Simulation summary

Calculations on the Sn_Si–Se_Si complex in diamond cubic silicon (Fd-3m) with HSE06 yield a binding energy Eb (> 0 is attractive) for Fermi energy at the valence band edge of 0.34 eV, a binding energy Eb (> 0 is attractive) for Fermi energy at mid-gap of 0.31 eV, a binding energy Eb (> 0 is attractive) for Fermi energy at the conduction band edge of 0.23 eV and a binding energy Eb (> 0 is attractive) for neutral pair from neutral constituents of 0.23 eV.